At the r2SCAN meta-GGA level, Mg₂Pd₃O₈ [C2/m, #12] shows a hole Frohlich coupling of 1.37, a hole polaron binding of 92 meV, a hole polaron mass of 3.4 m_e and a mean longitudinal polar phonon of 66 meV.
At the r2SCAN+rVV10 and r2SCAN level, Ag₃NbSe₂S₂ [Cmm2, #35] shows a hole Frohlich coupling of 0.235, a hole polaron binding of 7.5 meV, a hole polaron mass of 0.73 m_e and a mean longitudinal polar phonon of 32 meV.